Computed values

Sc6AsS5 (C2/m), Ti substituting for Sc (site 2 of 2), 4.17% Ti
functional: PBEsol
average DOS within approximately ±0.4 eV of the Fermi level: 0.488 states/eV per atom

BeMg3SeTe3 (Cm)
functional: PBEsol0
calculated bandgap energy: 3.46 eV

MgNi2O4 (C2/m)
functional: r²SCAN+U
ratio of bulk to shear moduli (K/G): 2.72
vl: 7.41 km/s
shear wave velocity: 3.68 km/s
mean sound velocity vm: 4.13 km/s
Debye temperature: 571 K
minimum lattice thermal conductivity: 1.8 W/(m·K)

MnAl3 (P42/mnm)
functional: r²SCAN
plasma energy: 0.94 eV
rms Fermi velocity ⟨v_F²⟩^(1/2): 2.25 ×10⁵ m/s
bulk resistivity × electron mean free path: 139 ×10⁻¹⁶ Ω m²
lowest plasma frequency ωp: 0.92 eV
maximum Drude plasma frequency: 0.99 eV
product of resistivity and electron mean free path along the most favourable axis: 139 ×10⁻¹⁶ Ω m²